Computed values

* monoclinic Ge2OF5 (space group C2/m): r2SCAN meta-GGA stiffness coefficient c11 188 GPa, stiffness coefficient c12 37.8 GPa, stiffness coefficient c13 43.5 GPa, stiffness coefficient c22 212 GPa, stiffness coefficient c23 39.7 GPa, stiffness coefficient c33 127 GPa